DFT results

| Compound | Symmetry | Theory | Result |
|---|---|---|---|
| CsAmCdPo3 | Cmcm | r2SCAN+rVV10 | size of the spin moment per americium atom with spin-orbit interaction included 6.20 μB |
| tetragonal Mn2TaAl | P4/mmm | r2SCAN | size of the spin moment per manganese atom with spin-orbit interaction included 2.81 μB; size of the spin moment per tantalum atom with spin-orbit interaction included 0.80 μB; net spin magnetic moment including spin–orbit interaction 4.18 μB per formula unit |
| rhombohedral Li2PuAu2Sb2 | R-3m | r2SCAN | size of the spin moment per plutonium atom with spin-orbit interaction included 4.95 μB |
| orthorhombic Y2Fe2Rh2IrB4 | Fmmm | r2SCAN | size of the spin moment per iron atom with spin-orbit interaction included 0.32 μB |
| orthorhombic Hf2Fe2Al | Immm | r2SCAN | size of the spin moment per iron atom with spin-orbit interaction included 1.79 μB |
| trigonal Pu3SeI7 | P3m1 | r2SCAN+rVV10 | size of the spin moment per plutonium atom with spin-orbit interaction included 4.64 μB; net spin magnetic moment including spin–orbit interaction 14.59 μB per formula unit |
| RaSrN4 | C2 | r2SCAN | size of the spin moment per nitrogen atom with spin-orbit interaction included 0.24 μB |
| cubic Cu6CoSnS8 | F-43m | r2SCAN | size of the spin moment per cobalt atom with spin-orbit interaction included 2.00 μB; net spin magnetic moment including spin–orbit interaction 1.35 μB per formula unit |